Simulation summary

hexagonal P4O10 (R3c)
functional: rev-vdW-DF2
volume of the conventional unit cell (hexagonal axes, Z = 6): 1201 Å³

LaY2In (Imm2)
functional: r2SCAN
unit cell volume: 251.5 Å³
number of formula units Z: 2
volume per atom: 31.44 Å³

monoclinic NaLa₂TlTe₄ (P2/m)
functional: PET-OMat-S (machine-learned potential)
unit cell volume: 297.5 Å³
number of formula units Z: 1

orthorhombic Al₄PAs₂Sb (Amm2)
functional: LDA
unit cell volume: 371.1 Å³
number of formula units Z: 2